Compound	Symmetry	System	Method	Lowest zone-centre optic mode frequency (negative when imaginary) [cm-1]
Ag3Pd	I4/mmm	on the lattice of Ag3Cu	HSE06	120.4
AlB2-type CrB2	-	-	MACE-MPA-0 (machine-learned potential)	372.7